{"formula": "RhPSe", "sg": "P213", "xc": "r2SCAN+rVV10", "bulk modulus [GPa]": 165}